r2SCAN run on Al4Ga4Mn4Y [I4/mmm] finished: saturation magnetization = 0.63 T, DOS spin polarization at E_F = -27 %
r2SCAN run on SnIn2Ni9 [P4/mmm] finished: saturation magnetization = 0.16 T, DOS spin polarization at E_F = -69 %
r2SCAN+U run on CaMnSe2O8 [R-3] finished: saturation magnetization = 0.39 T
r2SCAN run on Pt2CaO4 [P4_2/mmc] finished: saturation magnetization = 0.068 T, DOS spin polarization at E_F = -26 %
r2SCAN run on ZnCa2Ba [P4mm] finished: saturation magnetization = 0.001 T, DOS spin polarization at E_F = -31 %
r2SCAN run on CoPd6Au [P4/mmm] finished: saturation magnetization = 0.39 T, DOS spin polarization at E_F = -53 %
r2SCAN run on GaAgSc [P-6m2] finished: saturation magnetization = 0.056 T, DOS spin polarization at E_F = 39 %
r2SCAN run on gadolinium indate [P6_3cm] finished: saturation magnetization = 0.38 T
r2SCAN run on MnCo5Se8 [F-43m] finished: saturation magnetization = 0.091 T
r2SCAN run on AlPtNi2 [I-4m2] finished: saturation magnetization = 0.23 T, DOS spin polarization at E_F = -76 %
r2SCAN run on TcKF6 [Fm-3m] finished: saturation magnetization = 0.13 T
r2SCAN run on PdNi5Se8 [F-43m] finished: saturation magnetization = 0.043 T, DOS spin polarization at E_F = 44 %
r2SCAN run on Co7Gd2 [R-3m] finished: saturation magnetization = 0.38 T, DOS spin polarization at E_F = 68 % [expt.: Co7Gd2 (phase not stated): saturation moment per atom 0.267 μB]
r2SCAN run on V2Fe [P-3m1] finished: saturation magnetization = 0.18 T, DOS spin polarization at E_F = 36 %
r2SCAN run on AlInZn2Y2 [Cm] finished: saturation magnetization = 0.023 T, DOS spin polarization at E_F = 23 %
r2SCAN+U run on UCs2Br2Cl4 [I4/mmm] finished: saturation magnetization = 0.071 T
r2SCAN run on Ga5Mn2Hf [I4/mmm] finished: saturation magnetization = 0.58 T, DOS spin polarization at E_F = -23 %
r2SCAN+U run on UCaGe2O7 [C2] finished: saturation magnetization = 0.14 T
r2SCAN run on Ni3Pt4Zn2 [C2/m] finished: saturation magnetization = 0.26 T, DOS spin polarization at E_F = -41 %
r2SCAN run on Cu2CoLa4 [C2/m] finished: saturation magnetization = 0.014 T, DOS spin polarization at E_F = 22 %
r2SCAN run on OsGdB2 [Pnma] finished: saturation magnetization = 1.59 T, DOS spin polarization at E_F = -4 %
r2SCAN+U run on SnFeNi2O6 [R3] finished: saturation magnetization = 0.23 T, DOS spin polarization at E_F = -100 %
r2SCAN+U run on CrInBaF6 [P3m1] finished: saturation magnetization = 0.26 T
r2SCAN run on ZnPd9Ni2 [P4/mmm] finished: saturation magnetization = 0.28 T
r2SCAN run on Pa8MgS17 [C2/m] finished: saturation magnetization = 0.16 T, DOS spin polarization at E_F = 100 %
r2SCAN run on Ce6Am4O19 [Cm] finished: saturation magnetization = 0.63 T, DOS spin polarization at E_F = 100 %
r2SCAN run on CrAlSc2S6 [R3] finished: saturation magnetization = 0.18 T
r2SCAN+U run on CuMn2O6 [P-31m] finished: saturation magnetization = 0.41 T, DOS spin polarization at E_F = 100 %
r2SCAN run on Au4Rb10Se [R-3m] finished: saturation magnetization = 0.042 T, DOS spin polarization at E_F = -47 %
r2SCAN+U run on FeCuLaCaO6 [Pc] finished: saturation magnetization = 0.21 T, DOS spin polarization at E_F = 100 %
r2SCAN+U run on PaFeCo2O6 [R3] finished: saturation magnetization = 0.50 T
r2SCAN run on AlNi15Ti4 [P4/mmm] finished: saturation magnetization = 0.011 T, DOS spin polarization at E_F = -45 %